Computed values

| Compound | Space group | Theory | Result |
|---|---|---|---|
| VBr₂Cl | Cmcm | r2SCAN+U+rVV10 | volume 26.9 Å³ per atom |
| Mg₂Ir₃Si | Cmmm | r²SCAN | mean Bader basin volume (Mg) 4.7 Å³; mean Bader basin volume (Ir) 21.8 Å³; mean Bader basin volume (Si) 8.6 Å³ |